When cubic double perovskite Ba₂BiTaO₆ is calculated with PBEsol, the cell volume is 630.3 Å³ and the number of atoms in the cell is 40. We ran LDA on Ag2SnBr6 (Fm-3m) and found that its unit cell volume (36 atoms) is 978.0 Å³. When NaMgHBr₂ (Pmmm) is calculated with MACE-MPA-0 (machine-learned potential), the unit cell volume is 107.5 Å³, the number of atoms in the cell is 5 and the volume per atom is 21.50 Å³. When MgCd₅Se₂Te₄ (P3m1) is calculated with r²SCAN+D4, the cell volume V is 388.9 Å³, the number of atoms in the cell is 12 and the volume per atom is 32.41 Å³. When K₂ZrH₆ (P-62m) is calculated with r²SCAN, the unit cell volume is 115.7 Å³ and the number of formula units Z is 1. When TiFeSi (Amm2) is calculated with r²SCAN, the unit cell volume is 237.2 Å³ and the number of atoms in the cell is 18. We ran MACE-MPA-0 (machine-learned potential) on La2Lu4IrTe2 (Amm2) and found that its unit-cell volume (18 atoms) is 499.6 Å³. When Ni7Sn3 (C2/m) is calculated with MACE-MPA-0 (machine-learned potential), the unit cell volume (Z = 2) is 270.2 Å³. When α-Mg₃Sb₂ is calculated with PET-OMAD-S (machine-learned potential), the volume of the conventional unit cell is 128.5 Å³ and the number of formula units Z is 1. We ran PET-OMAD-S+D3(BJ) (machine-learned potential) on CrO₃ (Ama2) and found that its volume of the conventional unit cell (Z = 4) is 220.3 Å³. We ran r²SCANh on In₂TiO₅ (Pnma) and found that its unit-cell volume (Z = 4) is 377.0 Å³ and its volume per atom is 11.78 Å³. When Y2Bi2O (C2/m) is calculated with r²SCAN+rVV10, the unit cell volume (Z = 4) is 510.2 Å³. When TiGe₂ (I4/mmm) is calculated with PET-OMat-S (machine-learned potential), the unit cell volume is 98.66 Å³ and the number of formula units Z is 2. We ran PBEsol on Sr₂PbO₄ (Pbam) and found that its unit cell volume is 217.6 Å³ and its number of atoms in the cell is 14. We ran r²SCAN+D3(BJ) on Rb₂Se₅ (C2/m) and found that its unit cell volume (14 atoms) is 424.9 Å³ and its volume per atom is 30.35 Å³. We ran PBEsol on CuSnBi (F-43m) and found that its unit cell volume is 284.4 Å³ and its number of formula units Z is 4. When VNi15Al4 (P4/mmm) is calculated with r²SCAN, the conventional cell volume is 218.4 Å³, the number of formula units Z is 1 and the volume per atom is 10.92 Å³. When WSeTe (P-3m1) is calculated with rev-vdW-DF2, the unit cell volume (Z = 2) is 137.8 Å³. When Ni6Mn3Se4S4 (R3m) is calculated with PBE, the unit cell volume (hexagonal axes) is 808.4 Å³ and the number of atoms in the cell is 51. We ran PET-MAD-S 1.6 (machine-learned potential) on CdAs (Pbca) and found that its volume of the unit cell (Z = 8) is 382.4 Å³ and its volume per atom is 23.90 Å³. We ran SOGGA11 on Mn3ReGa4Si4 (I4mm) and found that its unit cell volume (Z = 2) is 323.3 Å³. When Sr₃FeBi₂O₉ (P-3m1) is calculated with PBEsol, the unit cell volume is 211.6 Å³ and the number of atoms in the cell is 15. When ordered MoS₁.₅Se₀.₅ (Pmc2₁) is calculated with rVV10, the unit-cell volume (12 atoms) is 231.0 Å³. When SrCaTiSnO6 (I-4) is calculated with rigid-ion Morse (force field), the unit-cell volume is 246.2 Å³ and the number of formula units Z is 2.